GGA-PBEsol predicts that the (100) surface of LaFeIrSi2 [I-4m2] (8.1 Å film) has a magnetization M of 0.18 μB/atom.
r²SCAN predicts that hexagonal Hf5CoSn3 [P63/mcm] has a magnetization M of 0.08 μB/atom.
r2SCAN+U predicts that monoclinic BaWF7 [P21/m] has a magnetization M of 0.11 μB/atom.
r²SCAN gives tetragonal Mg4CdSe5 [I-4] a magnetization M of 0.00 μB/atom.
GGA-PBEsol gives Ba2OsBiO6 [R-3] a magnetization M of 0.30 μB/atom.
r²SCAN gives GdMg2MnH8 [P-3m1] a magnetization M of 0.58 μB/atom.
r2SCAN+rVV10 gives C14H30CuN8O2S2 [P-1] a magnetization M of 0.02 μB/atom.
r²SCAN gives monoclinic MnNi3Cu [C2] a magnetization M of 1.14 μB/atom.